DFT results

At the r2SCAN level, MgPtZn2 (I4/mmm) shows a ρλ product along the least favorable axis of 16.0 ×10⁻¹⁶ Ω m².
At the r2SCAN level, Ir<sub>2</sub>ZrGa (I4/mmm, No. 139) shows a ρλ product along the least favorable axis of 63.1 ×10⁻¹⁶ Ω m².
According to r2SCAN+rVV10, Ca<sub>3</sub>Ir (Cmcm, No. 63) has a ρλ product along the least favorable axis of 26.1 ×10⁻¹⁶ Ω m².
At the r2SCAN level, Ba<sub>2</sub>Ir<sub>2</sub>Si<sub>2</sub>B (C2/m, No. 12) shows a ρλ product along the least favorable axis of 67.1 ×10⁻¹⁶ Ω m².
According to r2SCAN, Ti<sub>3</sub>Ir<sub>4</sub>In (P4/mmm, No. 123) has a ρλ product along the least favorable axis of 24.8 ×10⁻¹⁶ Ω m².
According to r2SCAN, Fe4PtAl5 (P4/mmm) has a ρλ product along the least favorable axis of 49.2 ×10⁻¹⁶ Ω m².
According to r2SCAN, Ag2CuIn (I-4m2) has a ρλ product along the least favorable axis of 8.81 ×10⁻¹⁶ Ω m².
According to r2SCAN, ordered CaIr<sub>2</sub>Ga<sub>1.5</sub>Al<sub>0.5</sub> (P-4m2, No. 115) has a ρλ product along the least favorable axis of 41.2 ×10⁻¹⁶ Ω m².
At the r2SCAN level, Pd<sub>2</sub>Cu<sub>2</sub>Au (C2/m, No. 12) shows a ρλ product along the least favorable axis of 14.3 ×10⁻¹⁶ Ω m².
According to r2SCAN, Y<sub>4</sub>RuIr<sub>3</sub> (P4/mmm, No. 123) has a ρλ product along the least favorable axis of 18.8 ×10⁻¹⁶ Ω m².
According to r2SCAN, La<sub>4</sub>PtCu<sub>3</sub> (Pmm2, No. 25) has a ρλ product along the least favorable axis of 22.9 ×10⁻¹⁶ Ω m² and a spin polarization of the current of -12 %.
At the r2SCAN level, Y<sub>2</sub>VNi<sub>9</sub> (P4/mmm, No. 123) shows a ρλ product along the least favorable axis of 37.6 ×10⁻¹⁶ Ω m².